DFT results

Calculations on Sc2TiIn [Cmcm] with r2SCAN meta-GGA yield a 5p orbital population per In atom (occupied states) of 3.0 and a barycentre of the filled part of the In 5p band referenced to the Fermi energy of -1.85 eV. With r2SCAN+SOC, we obtain for holes in In2Te3 [#44] (remark: The undoped crystal's own electrons and holes change the coefficient by 10 μV/K or more up to 10¹⁸ per cm³ at 600 K and up to 10¹⁹ at 900 K, and the second set's often at heavier doping and lower temperature too. Those values, of which some even have their sign reversed, hang on the gap, and on giving electrons and holes the same relaxation time. r2SCAN usually makes a gap too narrow. HSE06 gives these bands a gap of 0.86 eV) a maximum PF/τ at 300 K of 9.8 ×10¹⁰ W/(m K² s), a maximum PF/τ at 600 K of 18 ×10¹⁰ W/(m K² s) and a maximum PF/τ at 900 K of 25 ×10¹⁰ W/(m K² s). Calculations on the (-2 1 2) facet of Pd13B2 [#2] with RPBE yield a vacuum work function of 4.85 eV. With r2SCAN meta-GGA, we obtain for LiSc2Ag [F-43m] an E_form of 0.08 eV/atom. Calculations on the O 1s core level of Ti8BiO7 [#65] (reference: IrO2, in space group 136) with r2SCAN meta-GGA yield a core-electron binding energy (CEBE) measured from the Fermi level of 531.29 eV, a XPS chemical shift of 1.29 eV, a core-level binding energy shift due to initial-state effects of 0.72 eV and a final-state part of the XPS binding energy shift of 0.57 eV. With r2SCAN meta-GGA, we obtain for Cu9BaGe4 [#140] an elastic stiffness C11 of 191 GPa, an elastic stiffness C12 of 91.3 GPa, an elastic stiffness C13 of 65.5 GPa, an elastic stiffness C33 of 202 GPa, an elastic stiffness C44 of 59.4 GPa and an elastic stiffness C66 of 64.4 GPa. With r2SCAN meta-GGA, we obtain for SnGa3Rh2Ca2 [#8] an ε_2^inter(3 eV) of 9.8 and an ε_2^inter(5 eV) of 6.0. Calculations on Fr2RbYF6 [Fm-3m] with r2SCAN meta-GGA yield an energy spacing of the two uppermost valence bands of 0.00 eV. Calculations on tetragonal BAsO4(100)/hexagonal BeO(10-10) with r2SCAN+rVV10 yield a work of separation of 0.35 J m⁻² and a shortest interfacial contact distance of 1.93 Å. Calculations on trigonal Si3N4(10-10)/cubic Fe(110) with r2SCAN+rVV10 (remark: an idealized interface; this method failed its lab check) yield an inverse areal capacitance of the interface with ions held fixed of -1.8 m²/F and an interface contribution to EOT (frozen ions) of -0.6 Å. With r2SCAN meta-GGA, we obtain for Ru2NbHf3 [#123] an optical reflectivity R at 450 nm of 47 %, an optical reflectivity R at 550 nm of 56 %, an optical reflectivity R at 633 nm of 58 % and an optical reflectivity R at 650 nm of 58 %. Calculations on In5TlS7 [#11] with r2SCAN meta-GGA yield an E_form of -0.74 eV/atom. Calculations on ScLaC2 [#12] with r2SCAN+rVV10 yield a magnetic moment of 0.00 μB/atom. With r2SCAN with HSE06 band edges, we obtain for N on O's site in SrTiO3 [Imma] (site 8g at 0.25 0.51 0.25) (remark: further charges may be stable; By its imaginary polar vibration the perfect crystal would distort at 0 K, and these numbers are for the undistorted form) a ZPL (e⁻ capture at q = 0) of 1.99 eV, a lattice relaxation energy for electron capture by the 0 charge state of 1.04 eV, a mean phonon energy of the q → q − 1 electron-capture transition with q = 0 of 62 meV, a lower bound to the Huang-Rhys S factor for electron capture at a centre in charge state 0 of 16.8, a classical barrier for nonradiative electron capture in the 0 charge state of 0.21 eV and an emission peak energy for radiative electron capture in charge state 0 of 0.95 eV. Calculations on AuMg2Sr [#63] with r2SCAN meta-GGA yield an E_form of -0.50 eV/atom. With DFT (PBEsol), we obtain for Al2NP [#156] (-0.5% equibiaxial strain in (0001)) a strain-induced change in total energy of 0.520 meV atom⁻¹ and an average in-plane stress (σ_xx + σ_yy)/2 (tensile > 0) of -1.068 GPa.